Calculated properties

Ru₄V₃Si (P4/mmm), (112) surface plane | r2SCAN | electron work function 4.63 eV
WCu2Ni (I4/mmm) | HISS | frequency of the lowest Γ-point optical mode (negative values denote imaginary frequencies) 141.6 cm-1